Simulation summary

[r2SCAN] BN₂Ti₄ [Cmcm]: main component Vzz of the EFG tensor at B = 0.43 ×10²¹ V/m², ηQ(B) = 0.52, B quadrupolar coupling constant CQ (absolute value) = 0.425 MHz, position of the highest-frequency peak in the boron NQR spectrum = 0.222 MHz, main component Vzz of the EFG tensor at N = -0.91 ×10²¹ V/m², ηQ(N) = 0.22
[r2SCAN] ScTiCu [P4/nmm]: electron-phonon resistivity at 300 K = 67.9 micro-ohm cm
[GAM] Al₅Cu₂ [I4/mmm], (110) facet, 9.9 Å thick: DOS near EF (about ±0.2 eV) = 0.392 states/eV per atom
[r²SCAN+rVV10] C₁₆H₁₄FeN₂O₄S [P1̄]: theoretical band gap = 2.48 eV
[PBE0] LuBO3 [P-62c] (remark: without LO-TO splitting): highest-frequency Γ mode without LO–TO splitting = 1263 cm^-1
[r2SCAN] C₂GaGeW₄ [P6̄m2], lattice parameters set to V₄GaGeC₂ values: phonon-limited basal-plane resistivity at room temperature = 24.44 micro-ohm cm, c-axis ρe-ph at room temperature = 79.34 micro-ohm cm, e-ph coupling constant = 1.102, electron MFP at room temperature = 3.103 nm
[r²SCAN+rVV10] Ag₂BrClF [C2/m]: Ag-4d N(EF) per eV per Ag atom = 0.41, Br-4p N(EF) per eV per Br atom = 0.46, Cl-3p N(EF) per eV per Cl atom = 0.36, F-2p N(EF) per eV per F atom = 0.16
[r²SCAN+U] Ba₂CrNpO₆ [Fm3̄m]: main component Vzz of the EFG tensor at Ba = 0.63 ×10²¹ V/m², ηQ(Ba) = 0.00, Ba quadrupolar coupling constant CQ (absolute value) = 3.57 MHz, position of the highest-frequency peak in the barium NQR spectrum = 1.79 MHz, main component Vzz of the EFG tensor at Cr = 0.127 ×10²¹ V/m², ηQ(Cr) = 0.00